DFT results

## Mg2SrBa2 (Cmmm, orthorhombic)
r2SCAN meta-GGA results
energy above hull: 59 meV/atom
cohesive energy: 1.87 eV/atom
states at Fermi level: 0.90 per eV per atom
unenhanced Sommerfeld coefficient: 10.65 mJ/(mol K²)
density: 3.03 g/cm³

## Sn–In–Ga–O glass (23 at.% Sn, 9.9 at.% In, 2.5 at.% Ga and 64.6 at.% O)
r2SCAN+rVV10 results
remark: a learned potential made the glass
vibrational entropy at 300 K: 2.44 k_B per atom
zero-point energy: 67.0 meV/atom

## Y3P2Te (P63/mmc, hexagonal)
r2SCAN+rVV10 results
energy above hull: 0.0 meV/atom
cohesive energy: 5.65 eV/atom
states at Fermi level: 0.23 per eV per atom
unenhanced Sommerfeld coefficient: 3.30 mJ/(mol K²)
density: 5.12 g/cm³
formation energy with spin-orbit coupling: -1.872 eV/atom

## Al2B3N5 (Imm2, orthorhombic)
DFT (PBEsol) results
lowest optical phonon at the zone centre (negative if imaginary): 246.0 cm⁻¹
mean linear thermal expansion coefficient at 300 K: 2.622 10⁻⁶/K
mean Grüneisen parameter at 300 K: 0.857
heat capacity at constant pressure at 300 K: 119.9 J/(mol K)
entropy at 298.15 K: 68.67 J/(mol K)